At the r2SCAN and r2SCAN+rVV10 level, CsLi2Cl3 (Pbcn) shows a high-frequency relative permittivity of 2.52, an ε0 − ε∞ of 3.51, a refractive index n of 1.59, a Δn of 0.006, a sub-bandgap reflectance of 0.052 and an electronic dipole polarizability of 12.2 Å³ per formula unit. At the r²SCAN level, NiNb4C2S4 (P2/m) shows a principal component of the electric field gradient at the nickel site of -3.63 ×10²¹ V/m², a Ni-site field-gradient asymmetry parameter of 0.23, a magnitude of CQ(Ni) of 14.2 MHz and a highest pure quadrupole resonance frequency of nickel of 7.18 MHz. At the r2SCAN with HSE06 band edges level, the F_O defect in AgCoO2 (P6_3/mmc) (Wyck. 4e, frac. coords [0, 0, 0.09]) (remark: further charges may be stable) shows an ε(+/0) − Ev of 2.03 eV and an Ec − ε(+/0) of 0.73 eV. At the r²SCAN level, BaLa2Ni (R3m) shows a magnetic moment at the Ba site of -0.04 μB. At the r²SCAN level, MnRh3Ga2 (P-3m1) shows a stiffness matrix element C11 of 334 GPa, a stiffness matrix element C12 of 141 GPa, a stiffness matrix element C13 of 132 GPa, a stiffness matrix element C33 of 343 GPa, a stiffness matrix element C44 of 89.9 GPa and a stiffness matrix element C14 of -12.3 GPa. At the r²SCAN level, YScO3 (P6_3/mmc) shows a stiffness matrix element C11 of 268 GPa, a stiffness matrix element C12 of 136 GPa, a stiffness matrix element C13 of 112 GPa, a stiffness matrix element C33 of 234 GPa and a stiffness matrix element C44 of 88.9 GPa. At the r2SCAN+rVV10 level, InGa5I6 (C2/m) shows a theoretical SOC-corrected minimum direct gap of 1.33 eV. According to r2SCAN+rVV10, CsAg3Se2 (C2/m) has a K0 of 36 GPa. At the r²SCAN level, ordered CaIn1.5Ga0.5 (Pmm2) shows an interband ε2 at 0.5 eV of 24, an interband ε2 at 0.75 eV of 10, an interband ε2 at 1 eV of 9.3, an interband ε2 at 1.25 eV of 13, an interband ε2 at 1.5 eV of 17 and an interband ε2 at 2 eV of 23. According to r²SCAN, BaCaGe3 (Cmcm) has a reflectance (λ = 450 nm) of 39 %, a reflectance (λ = 550 nm) of 44 %, a reflectance (λ = 633 nm) of 39 % and a reflectance (λ = 650 nm) of 38 %. At the r2SCAN+U+rVV10 level, Cs2VBr5Cl (Fmm2) shows a CBM effective mass of 2.30 m0. According to HSE06, ZnAl2O4 spinel (Fd-3m) (-0.5% uniaxial strain along [110]) has a CBM effective mass of 0.37 m0. At the HSE06 level, Ge on Si's site next to Si on N's site in β-Si3N4 (P63/m) (remark: Ge_Si–Si_N(0) can rearrange into a lower defect; Ge_Si–Si_N can rearrange into a lower defect) shows a metastable ε(0/-) − Ev of 2.16 eV and a metastable Ec − ε(0/-) of 3.61 eV. At the r²SCAN level, GdB3O6 (C2/m) shows a largest atomic magnetic moment of 6.87 μB, a saturation magnetization of 0.00 T and an energy gain of the FM state over the most stable alternative spin configuration of -1 meV per magnetic atom. According to r²SCAN, Au on Si's site next to Ge on Si's site in diamond cubic Si (Fd-3m) has an ε(+/0) − Ev of 0.11 eV and an ε(0/-) − Ev of 0.55 eV. At the r2SCAN+rVV10 level, LiCu3Bi8Te2 (R3m) shows a net magnetic moment μ of 0.00 μB/atom. At the r2SCAN with HSE06 band edges level, Co on Nb's site in Cu3NbSe2S2 (Cmm2) shows an unpaired electron count at charge +1 of 3, an unpaired electron count at charge -1 of 5 and an unpaired electron count at charge -2 of 4. According to HSE06+BSE, ScTaO4 (C2/c) (constrained to the LuTaO4 lattice) has a ground-state direct-exciton binding energy of 0.574 eV, a lowest bright exciton energy of 4.964 eV and a n at 589 nm including e–h interaction of 2.304. At the PBEsol level, PtAu2Fe4 (Cmmm) shows a formation energy per atom of 0.07 eV per atom. According to r²SCAN, CrTi2Se4 (C2/m) has a shear modulus G of 41.2 GPa, a Young's modulus (Y) of 102 GPa, a Poisson ratio of 0.24, a D_calc of 5.41 g/cm³, a bulk modulus −V(∂P/∂V) of 66.1 GPa and a universal elastic anisotropy index of 0.14. According to r2SCAN+rVV10, VAs (P6_3/mmc) has a formation energy per atom of -0.67 eV per atom. According to r²SCAN, Li2Ca2Ta3O10 (I4/mmm) has a Ta 5d PDOS per atom integrated over occupied states of 2.5, a normalized first moment of the occupied Ta 5d projected density of states about EF of -7.58 eV, an O 2p PDOS per atom integrated over occupied states of 5.0 and a normalized first moment of the occupied O 2p projected density of states about EF of -6.53 eV. According to r2SCAN+rVV10, Rb4SiTe4 (P4_2/nmc) has a principal component of the electric field gradient at the tellurium site of 53.3 ×10²¹ V/m² and a Te-site field-gradient asymmetry parameter of 0.20. At the r²SCAN level, Zr3Ru2Pd (P4/mmm) shows an unscreened Drude plasma energy of 4.56 eV, a minimum unscreened plasma energy over polarizations of 4.42 eV, a lowest plasmon energy of 11.49 eV, a −ε1/ε2 at 633 nm of 0.06, a solar absorptivity of the opaque material of 42 % and a fraction of daylight transmitted by a 10-nm-thick film of 26 %. At the r2SCAN+rVV10 shifted to the HSE06 gap level, Rb3AcBi2Se6 (C2/m) shows a theoretical excess of the optical onset over the energy gap of 0.27 eV, a direct absorption onset at α = 10 μm⁻¹ of 3.07 eV, a direct-transition absorption coefficient α(589 nm) of 0.00 per μm and a maximum theoretical PV efficiency for a 0.5-micrometer-thick absorber (direct absorption only) of 4.5 %. At the r²SCAN level, K3Na3AlO4F (P6_3mc) shows a net magnetic moment μ of 0.00 μB/atom. At the r²SCAN level, the (110) surface of Ag2GaBTe4 (I-4) (remark: perhaps lowered by a distortion) shows a surface energy per unit area of 0.51 J/m². According to HSEsol, K2SnTe4 (P21/c) has an average volume per atom of 39.1 Å³ per atom. At the r²SCAN level, the (110) face of K3H5P4O14 (C2/c) (outermost layer H (out of KHPO2), subsurface a half layer of O, HPO, K, O, O, O, a half layer of O, HPO, KPO2 (out of KHPO2) and O) shows an outward displacement of the outermost H atoms relative to the slab centre of -0.67 Å. At the r²SCAN level, Sc2ZnAl3 (Fmmm) shows a mean imaginary part of the interband dielectric function from 800 to 2500 nm of 26. At the r2SCAN+U level, Sr4NiTaO8 (Cmmm) shows a formation energy per atom of -2.90 eV per atom. At the r²SCAN level, Sr2AlRuO6 (Fm-3m) (at 300 K) shows a lattice contribution to the thermal conductivity of 8.5 W m-1 K-1, a lattice thermal conductivity κ_pure of isotopically pure material of 8.6 W m-1 K-1, a lattice contribution to the thermal conductivity with 100 nm grains of 7.2 W m-1 K-1, a thermal diffusivity due to phonons of 3.0 mm²/s, a heat capacity at constant volume (Cv) of 2.84 MJ/(m³ K) and a mode-heat-capacity-weighted average anharmonic linewidth as a percentage of frequency of 2.0.